cubic LiTl2InCl6 [Fm-3m, No. 225] by r2SCAN+rVV10 -> bandgap pressure coefficient α_P 61.2 meV/GPa, calculated band-gap deformation potential dE_g/d ln V -1.95 eV, calculated dE_g^dir/d ln V -2.00 eV, B 31.8 GPa